Simulation summary

r²SCAN+rVV10 predicts that Bi4Au3Y3 (space group No. 220) has an energy above hull of 0.0 meV/atom, a cohesive energy of 4.23 eV/atom, a density of 11.05 g/cm³ and a formation energy with spin-orbit coupling of -0.741 eV/atom.
r²SCAN+rVV10 predicts that WSeS (space group No. 187) has a spontaneous polarisation of 0.0 μC/cm².
r²SCAN+U gives Ni2CaO4 (space group No. 57) a gap slope with pressure of -7.4 meV/GPa, a calculated gap slope with log volume of 1.08 eV, a calculated least direct gap slope with log volume of 1.75 eV, a log moment slope with log volume of 0.94 and a hydrostatic bulk modulus of 145 GPa.
r²SCAN shifted to the HSE06 gap gives Cd2OS (space group Cmc21) a calculated onset above band gap of 0.21 eV, an onset of direct absorption at 10 per μm of 2.89 eV, a direct absorption at 589 nm of 6.3 per μm and an efficiency of an ideal solar cell 0.5 μm thick by direct absorption of 26.0 %.
r²SCAN with spin–orbit coupling gives AgAsO3 (space group No. 148) a r2SCAN gap with the coupling of 0.99 eV.
DFT-r2SCAN predicts that Co4MnHf (space group No. 216) has a unscreened plasma energy of free electrons of 3.99 eV, a lowest plasmon of 9.57 eV, a plasmonic quality −ε1/ε2 at 633 nm of 0.21, a sunlight absorbed by an opaque piece of 37 %, a daylight through a 10 nm film of 21 % and a mean interband ε2 from 800 to 2500 nm of 48.
r²SCAN+U gives NpLiF6 (space group No. 12) a mean Bader charge (Li) of 0.93 e, a mean Bader charge (Np) of 3.07 e and a mean Bader charge (F) of -0.67 e.
DFT-r2SCAN gives Ir2MgCa2 (space group No. 71) a formation energy of -0.43 eV per atom.
a dielectric-dependent hybrid with spin–orbit coupling gives the interface of CaSnO3 with YLuO3 on a (001) KTaO3 substrate a hole barrier from the first layer into the second of -1.382 eV, a calculated first layer's gap of 4.827 eV and a calculated second layer's gap of 6.344 eV.
r²SCAN+rVV10 gives C15H11NOS2 (space group No. 2) an elastic constant (C44) of 7.8 GPa, an elastic constant (C55) of 5.3 GPa, an elastic constant (C66) of 5.5 GPa, an elastic constant (C14) of -2.0 GPa, an elastic constant (C15) of 1.8 GPa and an elastic constant (C16) of -0.4 GPa.
DFT-r2SCAN predicts that ordered Ba0.875Sr0.0625Ca0.0625 (space group No. 123) has a formation energy of -0.01 eV per atom.
DFT-r2SCAN gives Zr2NiPdCu2Al2 (space group P-4m2) an interband ε2 (0.5 eV) of 13, an interband ε2 (0.75 eV) of 43, an interband ε2 (1 eV) of 38, an interband ε2 (1.25 eV) of 28, an interband ε2 (1.5 eV) of 22 and an interband ε2 (2 eV) of 12.
DFT-r2SCAN gives Zn4Ho8Ba5O21 (space group No. 87) a formation energy of -3.20 eV per atom.
DFT-r2SCAN predicts that AgYOS (space group No. 166) has a distance to the next valence band of 0.00 eV.
DFT-r2SCAN predicts that Sn2Ag4La (space group No. 136) (remark: elastically unstable) has a density of 8.56 g/cm³.
SG4 gives ordered In0.5Ga0.5As0.25Sb0.75 (space group No. 25) a lowest optical phonon at the zone centre (negative if imaginary) of 32.42 cm⁻¹.